Calculated properties

* Ca2SbI [R-3m]: r2SCAN+rVV10 lowest optical vibration at Γ 54 cm⁻¹, highest vibration at Γ, with the longitudinal shift 226 cm⁻¹
* triclinic Cs4MnS5 [P-1, no. 2]: r²SCAN calculated band gap 1.40 eV